compound & symmetry & functional & result \\
\hline
Se2 V3 & No. 139 & r2SCAN+rVV10 & unit cell volume 163.5 Å³; number of atoms in the cell 10 \\
LiGaRh4O8 & F-43m & r2SCAN & unit cell volume (Z = 4) 608.2 Å³ \\